Calculated properties

r2SCAN+rVV10 with HSE06 band edges run on ScI3 (scandium iodide) (R-3), iodine self-interstitial (I_i) finished: zero-phonon energy for electron capture at a centre of charge 0 = 1.38 eV, dFC (electron capture, initial charge state 0) = 0.45 eV, average phonon energy for electron capture in charge state 0 = 20 meV, Huang–Rhys factor S (lower bound, electron capture, q = 0) = 23.1, classical barrier height Eb for radiationless electron capture at defect charge 0 = 0.47 eV, Eem (radiative e⁻ capture, initial charge 0) = 0.92 eV
DFT (r2SCAN) run on TiFeIrIn (F-43m) finished: absolute local spin moment on Fe including SOC = 2.56 Bohr magnetons
r2SCAN+U and HSE06 run on Ba4Mn3O7(BO3) (Amm2) finished: elastic stiffness constant C44 = 52.6 GPa, elastic stiffness constant C55 = 64.1 GPa, elastic stiffness constant C66 = 66.3 GPa
DFT (r2SCAN) run on Gd3Ga5O12 garnet finished: first moment of the normalized gadolinium partial phonon density of states = 138 1/cm, first moment of the normalized gallium partial phonon density of states = 246 1/cm, first moment of the normalized oxygen partial phonon density of states = 452 1/cm
r2SCAN+rVV10 run on RbNaNbCl6 (P-31c) finished: modulus of the sodium nuclear quadrupole coupling e²Qq/h = 0.716 MHz, frequency of the uppermost Na NQR line = 0.362 MHz, zz component of the Nb electric-field-gradient tensor in its principal axis system = 14.2 ×10²¹ V/m², (Vxx − Vyy)/Vzz at the Nb site = 0.03, modulus of the niobium nuclear quadrupole coupling e²Qq/h = 110 MHz, frequency of the uppermost Nb NQR line = 18.3 MHz
r2SCAN+U run on FeCrTeO6 (P4_2nm) finished: vibrational free energy at 50 K = 77 meV/atom, vibrational free energy at 100 K = 76 meV/atom, vibrational free energy at 200 K = 70 meV/atom, vibrational free energy at 298 K = 58 meV/atom, vibrational free energy at 600 K = -15 meV/atom, vibrational free energy at 1000 K = -164 meV/atom
r2SCAN+rVV10 run on La4Sb3Te (P2/c) finished: Drude plasma frequency = 3.12 eV, square root of the mean-square Fermi velocity = 6.62 ×10⁵ m/s, product of resistivity and mean free path = 34.1 ×10⁻¹⁶ Ω m², smallest intraband plasma frequency = 3.01 eV, highest plasma frequency ωp in any direction = 3.18 eV, ρλ along the most favorable axis = 32.9 ×10⁻¹⁶ Ω m²
MACE-MPA-0 (machine-learned potential) run on YAsO4 (yttrium arsenate) (I4_1/a), constrained to the ScAsO4 lattice finished: lowest optical phonon frequency at Γ (imaginary shown as negative) = 142.4 1/cm
DFT (r2SCAN) run on Ni2Si (Pmmn) finished: electrical resistivity along the a axis at 300 K = 11 μΩ-cm, 300 K resistivity in the b direction = 7.8 μΩ-cm, ρc(300 K) = 25 μΩ-cm; vs lab value: Ni2Si (orthorhombic, Pnma): resistivity = 25 μΩ cm (approximate)
r2SCAN+rVV10 run on Tl3Mg2PaSe6 (C2/m) finished: mean Bader effective charge QB of Tl = 0.56 e, mean Bader effective charge QB of Mg = 1.68 e, mean Bader effective charge QB of Pa = 2.17 e, mean Bader effective charge QB of Se = -1.20 e
r2SCAN+rVV10 and r2SCAN run on Cs2S5 (dicesium pentasulfide) (P2_12_12_1) finished: elastic stiffness constant C44 = 4.0 GPa, elastic stiffness constant C55 = 4.7 GPa, elastic stiffness constant C66 = 7.2 GPa
r2SCAN+rVV10, harmonic run on Ba2Ag2HfSe5 (C2/m) finished: lowest cell-doubling phonon frequency (r2SCAN, negative if imaginary) = 23 1/cm, max. phonon frequency at q = 0 (r2SCAN, without NAC) = 203 1/cm, lowest zone-center optical phonon frequency from r2SCAN (imaginary modes shown as negative) = 22 1/cm, r²SCAN mean phonon frequency = 109 1/cm, zero-point energy (r2SCAN) = 20.4 meV/atom, ratio of the upper to the lower edge of the first phononic band gap (r2SCAN with van der Waals correction, 1 if gapless) = 1
DFT (r2SCAN) run on Pb4SnSe2Te3 (R3m) finished: reciprocal of the direction-averaged inverse hole effective mass = 0.158 m_e
a model fitted to full electron-phonon transport (PBEsol, on bands fitted to HSE06's) run on spinel CdSc2Se4 finished: highest direction-averaged electron power factor (PF), modelled by a fit to full matrix elements = 3.9 μW/(cm K²)
HSE06+BSE run on SrO2 (strontium peroxide) (Cmcm) finished: binding energy of the lowest Q = 0 exciton = 2.805 eV
DFT (r2SCAN) run on LaNiCu (C2/m) finished: density of states at the Fermi level = 0.73 per eV per atom